{"compound": "ZrIrAs", "space_group": "#62", "method": "r2SCAN+rVV10", "volume of the conventional unit cell (12 atoms) [Å³]": 197.9}